Computed values

Compound	Space group	Method	Result
P5Sb	P2/m, No. 10	r2SCAN+rVV10	unit cell volume (12 atoms) 270.4 Å³; volume per atom 22.53 Å³
CuLa3Ni	C2/m, No. 12	r2SCAN meta-GGA	unit cell volume 541.8 Å³; number of formula units Z 4; volume per atom 27.09 Å³
Ba2GeSi3	Imm2, No. 44	GGA-PBEsol	unit cell volume 301.8 Å³; number of formula units Z 2
AsNbPV	P2_1/m, No. 11	r2SCAN meta-GGA	unit cell volume 128.9 Å³; number of atoms in the cell 8
4H-gallium selenide	-	r2SCAN+rVV10	unit cell volume 392.8 Å³; number of atoms in the cell 16
cubic O3SrTa	-	SevenNet-l3i5 (machine-learned potential)	unit cell volume (5 atoms) 67.22 Å³; volume per atom 13.44 Å³
AlLi2Rh	F-43m, No. 216	vdW-DF	unit cell volume (16 atoms) 225.7 Å³
NiZrTe2	P3m1	r2SCAN meta-GGA	unit cell volume 107.6 Å³; number of formula units Z 1; volume per atom 26.90 Å³
BiGdO8V2	I-4, No. 82	r2SCAN meta-GGA	unit cell volume (Z = 2) 298.8 Å³; volume per atom 12.45 Å³
cubic magnesium hexafluorozirconate	-	HSE06 hybrid DFT	unit cell volume 509.4 Å³; number of formula units Z 4
ordered Sb2Se0.5Te2.5	C2/m, No. 12	rev-vdW-DF2	unit cell volume 635.6 Å³; number of atoms in the cell 20; volume per atom 31.78 Å³
CuSi	Immm	r2SCAN meta-GGA	unit cell volume 110.6 Å³; number of atoms in the cell 8; volume per atom 13.82 Å³
Ru7Ta2Ti3	P3m1, No. 156	PET-OMat-S (machine-learned potential)	unit cell volume (12 atoms) 186.7 Å³
Ga5InN6	R3, No. 146	GGA-PBE	unit cell volume (hexagonal axes) 447.1 Å³; number of formula units Z 3
Nd7Se8	Fm-3m	r2SCAN+rVV10	unit cell volume 1664 Å³; number of atoms in the cell 60
tin monoxide	Pmn2_1, No. 31	DFT-LDA	unit cell volume (Z = 2) 70.88 Å³